First-principles data

orthorhombic TlTaSe₃ [Pnma] by HSE06+D3 -> ρ 8.50 g/cm^3, ΔE vs. competing phases 9 meV/atom
rhombohedral KBa₂SrTi₂Ta₂O₁₂ [R3̄m] by r²SCAN -> a-axis plasma energy ħω_p 2.12 eV, ωp,b 2.12 eV, intraband plasma frequency for c-axis polarisation 0.34 eV